YMn2Si in R3m by r2SCAN => unit cell volume (hexagonal axes, Z = 3) 221.8 Å³, volume per atom 18.48 Å³
Al3Ga2InSb6 in P3m1 by BEEF-vdW => unit cell volume (12 atoms) 380.2 Å³
In2Ru3Sb5 in I4/mmm by r2SCAN+rVV10 => unit cell volume 826.0 Å³, number of formula units Z 4
Ge3Si in C2/m by rev-vdW-DF2 => unit cell volume 368.0 Å³, number of formula units Z 4
Cr2Ni3O8 in R-3m by r2SCAN+U => unit cell volume (hexagonal axes, 39 atoms) 409.1 Å³
PuCu2Cl8 in P-1 by r2SCAN+rVV10 => unit cell volume (Z = 1) 270.9 Å³, volume per atom 24.63 Å³
La5Sb4As in I4/mmm by r2SCAN+rVV10 => unit cell volume 675.4 Å³, number of formula units Z 2
ThCl2F2 in Cmcm by r2SCAN+rVV10 => unit cell volume 381.0 Å³, number of formula units Z 4, volume per atom 19.05 Å³
CdTlF3 in Pm-3m by PBE => unit cell volume (5 atoms) 90.45 Å³
ordered Al0.5Ga1.5S3 in P1 by PBEsol => unit cell volume 213.4 Å³, number of atoms in the cell 10, volume per atom 21.34 Å³
ZrHfSc6O2 in Cm by MS0 => unit cell volume 383.7 Å³, number of atoms in the cell 20
monoclinic NdPO4 by vdW-DF-cx => unit cell volume 291.8 Å³, number of formula units Z 4
triclinic H3BO3 by r2SCAN+rVV10 => unit cell volume (28 atoms) 243.3 Å³
Ga4InNAs4 in R3m by LDA => unit cell volume (hexagonal axes, Z = 3) 617.4 Å³
AsTe2 in P-3m1 by OFR2 => unit cell volume (Z = 1) 81.48 Å³
Np in P4/nmm by PBEsol => unit cell volume (4 atoms) 70.71 Å³
Ti in P6/mmm by PBEsol => unit cell volume 49.34 Å³, number of atoms in the cell 3, volume per atom 16.45 Å³
β-cristobalite SiO2 in Fd-3m by PBE => unit cell volume 411.9 Å³, number of atoms in the cell 24, volume per atom 17.16 Å³
RhCuRb2Br6 in R-3 by r2SCAN+rVV10 => unit cell volume (hexagonal axes) 806.1 Å³, number of formula units Z 3, volume per atom 26.87 Å³
Al3NiCuIrY3 in P-6 by SevenNet-0 (machine-learned potential) => unit cell volume (9 atoms) 171.9 Å³
CsLaPo2 in R-3m by r2SCAN+rVV10 => unit cell volume (hexagonal axes) 543.8 Å³, number of atoms in the cell 12
SmYS2Br2 in Pmm2 by r2SCAN+rVV10 => unit cell volume 178.5 Å³, number of formula units Z 1, volume per atom 29.75 Å³
Pb3HgZnS5 in R3m by HSE06 => unit cell volume (hexagonal axes, 30 atoms) 894.8 Å³, volume per atom 29.83 Å³
AuIrY2C in P4/mmm by PBEsol => unit cell volume (5 atoms) 93.56 Å³
BiSbTe2Se in R3m by PBE+D3(BJ) => unit cell volume (hexagonal axes, Z = 3) 459.5 Å³
MgCd2ZnO4 in Pm by MACE-MPA-0 (machine-learned potential) => unit cell volume (8 atoms) 115.0 Å³, volume per atom 14.38 Å³
Heusler AlZrPd2 by HSE06 => unit cell volume 265.3 Å³, number of atoms in the cell 16
InBaCsSe3 in Cmcm by r2SCAN+rVV10 => unit cell volume 900.2 Å³, number of formula units Z 4
Al2Pd2Ti3 in R-3m by r2SCAN => unit cell volume (hexagonal axes, Z = 3) 331.0 Å³, volume per atom 15.76 Å³
NbV2CN2 in Pm by PBEsol => unit cell volume (Z = 1) 60.48 Å³
ZrSbAs in Cmcm by r2SCAN+rVV10 => unit cell volume 250.4 Å³, number of atoms in the cell 12
C18H4Cl4N4S4 in P-1 by r2SCAN+rVV10 => unit cell volume 452.5 Å³, number of atoms in the cell 34